Calculated properties

r2SCAN predicts that silver hexafluorotantalate (space group C2/m) has a shortest Ta–F distance of 1.91 angstrom and a shortest Ag–F distance of 2.43 angstrom. r2SCAN gives PrMn2Ge2 (space group I4/mmm) a shortest Mn–Ge distance of 2.54 angstrom and a shortest Pr–Ge distance of 3.24 angstrom. r2SCAN+rVV10 gives Ag₂MgP₂S₆ (space group C2/c) a shortest P–S distance of 2.03 angstrom, a shortest Ag–S distance of 2.47 angstrom and a shortest Mg–S distance of 2.58 angstrom. r2SCAN+U predicts that KNaV₄O₉·2H₂O (space group C2/c) has a shortest O–H distance of 0.97 angstrom, a shortest V–O distance of 1.61 angstrom, a shortest Na–O distance of 2.31 angstrom and a shortest K–O distance of 2.70 angstrom. r2SCAN+rVV10 predicts that C₈H₁₄ClN₃O₄S (space group P2₁) has a shortest H–Cl distance of 2.14 angstrom. r2SCAN+rVV10 predicts that Na₃Sc₂SbTe₆ (space group C2/m) has a shortest Sc–Te distance of 2.95 angstrom, a shortest Sb–Te distance of 3.03 angstrom and a shortest Na–Te distance of 3.16 angstrom. r2SCAN predicts that SrYAl3O7 (space group Cmm2) has a shortest Al–O distance of 1.72 angstrom, a shortest Y–O distance of 2.24 angstrom and a shortest Sr–O distance of 2.52 angstrom. r2SCAN gives ordered Ta₀.₅Nb₂.₅Sn (space group P-4m2) a nearest-neighbour Nb–Nb distance of 2.56 angstrom, a shortest Ta–Nb distance of 2.69 angstrom and a shortest Nb–Sn distance of 2.95 angstrom. r2SCAN gives RhAsSe (space group P2₁3) a shortest As–Se distance of 2.43 angstrom and a shortest Rh–As distance of 2.46 angstrom. r2SCAN gives Ba3Au (space group P4/mmm) a shortest Ba–Au distance of 3.45 angstrom and a nearest-neighbour Ba–Ba distance of 3.72 angstrom. r2SCAN gives Na₂ClF (space group P4/nmm) a shortest Na–F distance of 2.19 angstrom and a shortest Na–Cl distance of 2.74 angstrom. r2SCAN+U gives Ba₃FeSbO₇ (space group I4mm) a shortest Sb–O distance of 1.91 angstrom, a shortest Fe–O distance of 1.96 angstrom and a shortest Ba–O distance of 2.58 angstrom. r2SCAN predicts that scandium monosilicide (space group Pnma) has a nearest-neighbour Si–Si distance of 2.41 angstrom and a shortest Sc–Si distance of 2.77 angstrom. r2SCAN predicts that Ba₂Mg₄AlGe₃ (space group P-4m2) has a shortest Mg–Ge distance of 2.70 angstrom, a shortest Mg–Al distance of 2.82 angstrom and a shortest Ba–Ge distance of 3.54 angstrom. r2SCAN+U+rVV10 gives K₂TlCuBr₅ (space group Cmc2₁) a shortest Cu–Br distance of 2.39 angstrom, a shortest Tl–Br distance of 2.91 angstrom and a shortest K–Br distance of 3.23 angstrom. r2SCAN predicts that simonite (TlHgAs₃S₆) has a shortest As–S distance of 2.18 angstrom, a shortest Hg–S distance of 2.41 angstrom and a shortest Tl–S distance of 3.11 angstrom. r2SCAN gives Y2RuIn3 (space group P63/mmc) a shortest Ru–In distance of 2.83 angstrom and a shortest Y–In distance of 3.26 angstrom. r2SCAN predicts that Ho2Au2Sn (space group P42/mnm) has a nearest-neighbour Au–Au distance of 2.83 angstrom, a shortest Ho–Au distance of 2.90 angstrom and a shortest Au–Sn distance of 3.08 angstrom. r2SCAN gives FeNi (space group C2/m) a shortest Fe–Ni distance of 2.46 angstrom. r2SCAN+U+rVV10 gives TlFe₂AuBr₈ (space group P-1) a shortest Fe–Br distance of 2.33 angstrom, a shortest Au–Br distance of 2.43 angstrom and a shortest Tl–Br distance of 3.25 angstrom. r2SCAN predicts that K₂CdBe₂S₄ (space group C2/m) has a shortest Be–S distance of 2.08 angstrom, a shortest Cd–S distance of 2.61 angstrom and a shortest K–S distance of 3.20 angstrom. r2SCAN gives Co₄Be₃B (space group P4/mmm) a shortest Co–B distance of 2.13 angstrom and a shortest Co–Be distance of 2.22 angstrom. r2SCAN predicts that Zr4PdZn (space group I422) has a shortest Pd–Zn distance of 2.63 angstrom and a shortest Zr–Pd distance of 2.87 angstrom. r2SCAN predicts that Pt₇CuBi₂Sb₂ (space group I4/mmm) has a shortest Pt–Sb distance of 2.61 angstrom, a shortest Pt–Cu distance of 2.76 angstrom, a nearest-neighbour Pt–Pt distance of 2.76 angstrom and a shortest Pt–Bi distance of 2.79 angstrom. r2SCAN+rVV10 predicts that Rb2PoBr6 (space group I4/m) has a shortest Po–Br distance of 2.76 angstrom and a shortest Rb–Br distance of 3.55 angstrom. r2SCAN+rVV10 predicts that SrAu₂SnSe₄ (space group I222) has a shortest Au–Se distance of 2.44 angstrom, a shortest Sn–Se distance of 2.56 angstrom and a shortest Sr–Se distance of 3.18 angstrom. r2SCAN predicts that Hf6NbIr5 (space group Cmmm) has a shortest Hf–Ir distance of 2.81 angstrom and a shortest Hf–Nb distance of 2.84 angstrom. r2SCAN gives Ca₂AuAl (space group Amm2) a shortest Au–Al distance of 2.58 angstrom, a shortest Ca–Al distance of 3.14 angstrom and a shortest Ca–Au distance of 3.17 angstrom. r2SCAN+U gives KCe(SO₄)₂·H₂O (space group P2₁/c) a shortest H–O distance of 0.98 angstrom, a shortest S–O distance of 1.47 angstrom, a shortest Ce–O distance of 2.44 angstrom and a shortest K–O distance of 2.79 angstrom. r2SCAN predicts that Pt3Cu3Zn2 (space group Pmmm) has a nearest-neighbour Cu–Cu distance of 2.59 angstrom, a shortest Pt–Zn distance of 2.61 angstrom and a shortest Pt–Cu distance of 2.62 angstrom. r2SCAN predicts that Ca₂Ni₄Ge₃As (space group P4mm) has a shortest Ni–Ge distance of 2.33 angstrom, a shortest Ni–As distance of 2.34 angstrom, a shortest Ca–As distance of 3.14 angstrom and a shortest Ca–Ge distance of 3.14 angstrom. r2SCAN+U+rVV10 predicts that NaTl₃Fe₂Cl₈ (space group C2) has a shortest Fe–Cl distance of 2.27 angstrom, a shortest Na–Cl distance of 2.68 angstrom and a shortest Tl–Cl distance of 3.09 angstrom.